Computed values

We ran r²SCAN on hexagonal Sc3Ru2IrAl3 (space group P-62m, hexagonal) and found that its volume of the unit cell is 152.5 Å³, its number of formula units Z is 1 and its volume per atom is 16.94 Å³.
When CoNiZnAl (space group P4mm) is calculated with r²SCAN, the volume of the unit cell is 46.44 Å³, the number of formula units Z is 1 and the volume per atom is 11.61 Å³.
When tetragonal HfIrRh2 (space group P4/mmm, tetragonal) is calculated with r²SCAN, the unit cell volume (4 atoms) is 60.45 Å³.
When monoclinic Mg3Zr2TaN6 (space group C2/m, monoclinic) is calculated with r²SCAN, the unit cell volume is 265.7 Å³ and the number of atoms in the cell is 24.
We ran r2SCAN+rVV10 on rhombohedral KYTe2 (space group R-3m, rhombohedral) and found that its conventional cell volume (hexagonal axes, Z = 3) is 419.4 Å³.
We ran r2SCAN+U on orthorhombic CsFeO2 (space group Ima2, orthorhombic) and found that its unit cell volume is 902.9 Å³, its number of atoms in the cell is 48 and its volume per atom is 18.81 Å³.
We ran r²SCAN on orthorhombic MgIrGa4 (space group Pmma, orthorhombic) and found that its unit-cell volume is 205.4 Å³ and its number of atoms in the cell is 12.
We ran revPBE+D3(BJ) on tetragonal ordered Mg0.75Zn0.25O (space group P4/mmm, tetragonal) and found that its unit cell volume is 76.46 Å³ and its number of atoms in the cell is 8.